First-principles data

Task: estimate the DFT (r2SCAN) result for NbRhAu [I4mm].
Answer: shear modulus of elasticity 49.1 GPa, elastic modulus 137 GPa, Poisson coefficient 0.39, mass density 13.3 g/cm³, bulk modulus under hydrostatic loading 209 GPa and elastic anisotropy index Aᵁ 8.4

Task: estimate the PBE+D3 result for tetragonal bismuth oxyselenide [I4/mmm].
Answer: calculated band-gap energy 0.50 eV

Task: estimate the r²SCAN+rVV10 result for body-centered cubic V (100) with a rhombohedral Ni₃Se₂ (101̄1) overlayer.
Answer: ideal work of separation 3.76 J m⁻², closest atomic contact across the interface 2.44 angstrom and ΔΦ (Ni₃Se₂ relative to V) 0.809 eV

Q: What does hybrid DFT (HSE06) give for tetragonal ordered HgS₀.₄Se₀.₂Te₀.₄ [I4̄m2]?
A: The calculated band-gap energy is 0.00 eV.

Task: estimate the DFT (r2SCAN) result for monoclinic HfRhZn₁₁ [C2/m].
Answer: CIELAB lightness L* 78, CIELAB a* (+ red, − green) 2, b* (CIELAB color) 2 and chroma in the CIE L*a*b* colour space 3

Q: What does hybrid DFT (HSE06) give for monoclinic YScAg₄ [C2/m]?
A: The electronic density of states near the Fermi level (within about 0.2 eV) is 0.331 states/eV per atom, the VRH shear modulus G is 37.62 GPa, the E_VRH is 97.86 GPa, the Voigt-Reuss-Hill Poisson ratio ν_VRH is 0.301, the polycrystalline longitudinal elastic wave velocity v_l is 4.130 km/s and the polycrystalline shear wave velocity is 2.205 km/s.

Task: estimate the DFT (r2SCAN) result for triclinic SrPdVO₅ [P1̄].
Answer: constant-volume specific heat capacity at 298 K 0.469 J/(g K)

Task: estimate the DFT (r2SCAN) result for As substituting for Si in Co3Si [I4/mmm] (1 in 8).
Answer: electronic density of states near the Fermi level (within about 0.4 eV) 0.987 states/eV per atom, spin polarization near the Fermi level -61.75 %, cell spin magnetic moment 27.37 μ_B and max. atomic spin moment m_s 1.639 μ_B